[PET-MAD-S 1.6 (machine-learned potential)] Ca2AuGaSe4 (space group I-42m): enthalpy of formation = -1.15 eV per atom
[r2SCAN meta-GGA] F1 O7 Ru1 Ta2 (space group Cmmm, No. 65): enthalpy of formation = -2.49 eV per atom
[r2SCAN+rVV10] Ac1 La2 Na3 Se6 (space group C2/m, No. 12): enthalpy of formation = -2.01 eV per atom
[rev-vdW-DF2] Se2 Te1 Ti3 (space group C2/m, No. 12) (remark: doubtful: it relaxed to a cell whose proportions differ from the given one's by over 8%): enthalpy of formation = -0.98 eV per atom
[r2SCAN+rVV10] Br8 Ga2 In1 U1 (space group P2/m, No. 10): enthalpy of formation = -1.02 eV per atom
[r2SCAN+rVV10] B2 U1 (space group P6/mmm, No. 191): enthalpy of formation = -0.60 eV per atom [lab value: formation enthalpy -161.5 kJ/mol (298 K)]
[r2SCAN+rVV10] Ce1 S4 Si1 Tl1 (space group P-1, No. 2): enthalpy of formation = -1.37 eV per atom
[RPA@r2SCAN] C1 O1 Te1 (space group R3m, No. 160): enthalpy of formation = -0.15 eV per atom
[r2SCAN meta-GGA] Ag1 Au1 Ca1 (space group Pnma, No. 62): enthalpy of formation = -0.58 eV per atom
[r2SCAN meta-GGA] Au1 Pt3 Sb4 Sr2 (space group P-4m2, No. 115): enthalpy of formation = -0.80 eV per atom
[DFT (PBEsol)] As1 Br6 Li2 Na1 (space group R-3, No. 148): enthalpy of formation = -1.23 eV per atom
[r2SCAN meta-GGA] Mn3FeTe6 (space group R3): enthalpy of formation = -0.32 eV per atom
[r2SCAN+rVV10] C₉H₆N₃O₇Tb (space group P-1, No. 2): enthalpy of formation = -0.85 eV per atom
[B3LYP] Li2 Mo2 O11 Se2 (space group Pmn2₁, No. 31): enthalpy of formation = -1.71 eV per atom
[r2SCAN meta-GGA] Ga1 Sc6 Zn5 (space group Cmmm, No. 65): enthalpy of formation = -0.46 eV per atom
[r2SCAN+rVV10] C28H22Ag2Cl2O8 (space group P-1): enthalpy of formation = 0.00 eV per atom